Crystal & Space group & Method & Remark & Result \\
\hline
IrPdZn6 & No. 25 & r2SCAN & - & E_hull 14 meV atom⁻¹; E_coh per atom 2.82 eV/atom; density of states at the Fermi energy 0.29 per eV per atom; unenhanced Sommerfeld coefficient γ 5.52 mJ/(mol K²); mass density 10.42 g/cm^3; formation enthalpy with spin-orbit coupling -0.306 eV/atom \\
ZnGa4Bi & C2/m & r2SCAN & - & E_hull 119 meV atom⁻¹; E_coh per atom 2.41 eV/atom; density of states at the Fermi energy 0.20 per eV per atom; unenhanced Sommerfeld coefficient γ 2.82 mJ/(mol K²); mass density 7.09 g/cm^3; formation enthalpy with spin-orbit coupling 0.119 eV/atom \\
TiGaAl & I41/amd & r2SCAN & - & E_hull 1 meV atom⁻¹; E_coh per atom 4.18 eV/atom; density of states at the Fermi energy 0.29 per eV per atom; unenhanced Sommerfeld coefficient γ 2.07 mJ/(mol K²); mass density 5.20 g/cm^3 \\
Ag2Cu5 & No. 12 & r2SCAN & - & E_hull 85 meV atom⁻¹; E_coh per atom 3.52 eV/atom; density of states at the Fermi energy 0.28 per eV per atom; unenhanced Sommerfeld coefficient γ 4.69 mJ/(mol K²); mass density 9.61 g/cm^3 \\
Pd2SrZn & No. 166 & r2SCAN & - & E_hull 51 meV atom⁻¹; E_coh per atom 3.48 eV/atom; density of states at the Fermi energy 0.31 per eV per atom; unenhanced Sommerfeld coefficient γ 2.92 mJ/(mol K²); mass density 7.00 g/cm^3 \\
SrCu & P63/mmc & r2SCAN+rVV10 & - & E_hull 0.0 meV atom⁻¹; E_coh per atom 3.09 eV/atom; density of states at the Fermi energy 0.50 per eV per atom; unenhanced Sommerfeld coefficient γ 2.36 mJ/(mol K²); mass density 4.10 g/cm^3 \\
AuTiZn4 & No. 191 & r2SCAN & - & E_hull 30 meV atom⁻¹; E_coh per atom 2.55 eV/atom; density of states at the Fermi energy 0.42 per eV per atom; unenhanced Sommerfeld coefficient γ 6.00 mJ/(mol K²); mass density 9.36 g/cm^3; formation enthalpy with spin-orbit coupling -0.227 eV/atom \\
TaW4Cr & P4/mmm & r2SCAN & - & E_hull 100 meV atom⁻¹; E_coh per atom 7.19 eV/atom; density of states at the Fermi energy 0.42 per eV per atom; unenhanced Sommerfeld coefficient γ 5.94 mJ/(mol K²); mass density 17.29 g/cm^3; formation enthalpy with spin-orbit coupling 0.035 eV/atom \\
Fe3Al2 & Fdd2 & r2SCAN & - & E_hull 82 meV atom⁻¹; E_coh per atom 4.39 eV/atom; density of states at the Fermi energy 0.48 per eV per atom; unenhanced Sommerfeld coefficient γ 5.70 mJ/(mol K²); mass density 5.81 g/cm^3 \\
AmCsCuSe3 & No. 63 & r2SCAN+rVV10 & - & E_hull 0.0 meV atom⁻¹; E_coh per atom 3.89 eV/atom; density of states at the Fermi energy 0.38 per eV per atom; unenhanced Sommerfeld coefficient γ 5.46 mJ/(mol K²); mass density 6.46 g/cm^3; formation enthalpy with spin-orbit coupling -1.315 eV/atom \\
Mg18Si13Sr5 & No. 189 & r2SCAN & - & E_hull 0.0 meV atom⁻¹; E_coh per atom 3.12 eV/atom; density of states at the Fermi energy 0.06 per eV per atom; unenhanced Sommerfeld coefficient γ 5.4 mJ/(mol K²); mass density 2.62 g/cm^3 \\
IrScTi & No. 189 & r2SCAN & - & E_hull 49 meV atom⁻¹; E_coh per atom 6.08 eV/atom; density of states at the Fermi energy 1.23 per eV per atom; unenhanced Sommerfeld coefficient γ 8.70 mJ/(mol K²); mass density 8.73 g/cm^3; formation enthalpy with spin-orbit coupling -0.813 eV/atom \\
MnPdSb2Ti2 & No. 160 & r2SCAN & - & E_hull 30 meV atom⁻¹; E_coh per atom 4.16 eV/atom; density of states at the Fermi energy 0.36 per eV per atom; unenhanced Sommerfeld coefficient γ 5.10 mJ/(mol K²); mass density 7.21 g/cm^3; formation enthalpy with spin-orbit coupling -0.527 eV/atom \\
SSc2Zr & No. 160 & r2SCAN & - & E_hull 82 meV atom⁻¹; E_coh per atom 5.16 eV/atom; density of states at the Fermi energy 0.79 per eV per atom; unenhanced Sommerfeld coefficient γ 7.44 mJ/(mol K²); mass density 4.16 g/cm^3 \\
Pd9Zn2Bi & P4/mmm & r2SCAN & - & E_hull 44 meV atom⁻¹; E_coh per atom 3.80 eV/atom; density of states at the Fermi energy 0.80 per eV per atom; unenhanced Sommerfeld coefficient γ 22.6 mJ/(mol K²); mass density 11.63 g/cm^3; formation enthalpy with spin-orbit coupling -0.273 eV/atom \\
Co4NiIr3 & C2/m & r2SCAN & - & E_hull 67 meV atom⁻¹; E_coh per atom 5.56 eV/atom; density of states at the Fermi energy 0.88 per eV per atom; unenhanced Sommerfeld coefficient γ 16.56 mJ/(mol K²); mass density 14.55 g/cm^3; formation enthalpy with spin-orbit coupling 0.053 eV/atom \\
GaMnSc & No. 194 & r2SCAN & - & E_hull 39 meV atom⁻¹; E_coh per atom 3.82 eV/atom; density of states at the Fermi energy 0.65 per eV per atom; unenhanced Sommerfeld coefficient γ 4.59 mJ/(mol K²); mass density 5.32 g/cm^3 \\
Hf6Cu7Zn16 & Fm-3m & r2SCAN & - & E_hull 0.0 meV atom⁻¹; E_coh per atom 3.31 eV/atom; density of states at the Fermi energy 0.46 per eV per atom; unenhanced Sommerfeld coefficient γ 31.3 mJ/(mol K²); mass density 10.04 g/cm^3; formation enthalpy with spin-orbit coupling -0.237 eV/atom \\
BiSr3Te4 & No. 139 & r2SCAN+rVV10 & - & E_hull 78 meV atom⁻¹; E_coh per atom 3.81 eV/atom; density of states at the Fermi energy 0.10 per eV per atom; unenhanced Sommerfeld coefficient γ 1.92 mJ/(mol K²); mass density 5.62 g/cm^3; formation enthalpy with spin-orbit coupling -1.522 eV/atom \\
Ge13Os4Sm3 & No. 223 & r2SCAN & 4f levels left out & E_hull 43 meV atom⁻¹; density of states at the Fermi energy 0.39 per eV per atom; unenhanced Sommerfeld coefficient γ 18.2 mJ/(mol K²); mass density 9.57 g/cm^3; formation enthalpy with spin-orbit coupling -0.332 eV/atom \\
Cu2Fe3Pt3 & No. 71 & r2SCAN & - & E_hull 51 meV atom⁻¹; E_coh per atom 5.06 eV/atom; density of states at the Fermi energy 0.43 per eV per atom; unenhanced Sommerfeld coefficient γ 8.16 mJ/(mol K²); mass density 13.68 g/cm^3; formation enthalpy with spin-orbit coupling -0.198 eV/atom \\
CuHf5Rh4 & No. 123 & r2SCAN & - & E_hull 58 meV atom⁻¹; E_coh per atom 6.48 eV/atom; density of states at the Fermi energy 0.77 per eV per atom; unenhanced Sommerfeld coefficient γ 18.2 mJ/(mol K²); mass density 13.26 g/cm^3; formation enthalpy with spin-orbit coupling -0.741 eV/atom \\
Ba2IrS & P21/m & r2SCAN+rVV10 & - & E_hull 99 meV atom⁻¹; E_coh per atom 5.05 eV/atom; density of states at the Fermi energy 0.23 per eV per atom; unenhanced Sommerfeld coefficient γ 2.16 mJ/(mol K²); mass density 6.69 g/cm^3; formation enthalpy with spin-orbit coupling -1.261 eV/atom \\
Ca4Ge3Pt & No. 25 & r2SCAN & - & E_hull 54 meV atom⁻¹; E_coh per atom 4.00 eV/atom; density of states at the Fermi energy 0.54 per eV per atom; unenhanced Sommerfeld coefficient γ 10.16 mJ/(mol K²); mass density 4.83 g/cm^3; formation enthalpy with spin-orbit coupling -0.792 eV/atom \\